Formula  Space group  Case  Functional  Result
Zr2Se2S  Immm  -  DFT-r2SCAN  zz component of the Zr electric-field-gradient tensor in its principal axis system 4.01 ×10²¹ V/m²; electric field gradient asymmetry η at the zirconium nucleus 0.48; Zr NQCC (absolute value) 17.1 MHz; highest-frequency Zr NQR line 4.92 MHz; zz component of the Se electric-field-gradient tensor in its principal axis system 1.37 ×10²¹ V/m²; electric field gradient asymmetry η at the selenium nucleus 0.36
Y2Fe15Al2  R-3m  -  DFT-r2SCAN  J_s 1.61 T; spin polarization of the density of states at the Fermi level -41 %
P63/mmc WSe2(0001)/I4/mmm Bi2O2Se(112) stack  -  -  r2SCAN+rVV10  ideal work of separation (W_sep) 0.391 J/m2; minimum interfacial distance 3.36 angstrom; interface dipole -0.0224 eV
Y3Pd2Hg4  C2/m  -  DFT-r2SCAN  heat of formation -0.6 eV per atom
SrCo2Si2  Fddd  -  DFT-r2SCAN  elastic tensor component C44 62.7 GPa; elastic tensor component C55 66.9 GPa; elastic tensor component C66 17.7 GPa
Bi2CuScSe5  Cmc21  -  r2SCAN+rVV10  Sc NQCC (absolute value) 4.20 MHz; highest-frequency Sc NQR line 0.877 MHz
CdBeO2 (102)  I-42d  terminated by O over Cd2Be2O2  DFT-r2SCAN  direction-averaged surface stress (tensile positive) -0.4 N/m
ZrPd8Ga2  C2/m  -  DFT-r2SCAN  mean atoms-in-molecules (AIM) basin volume for Zr 12.5 Å³; mean atoms-in-molecules (AIM) basin volume for Pd 16.6 Å³; mean atoms-in-molecules (AIM) basin volume for Ga 11.6 Å³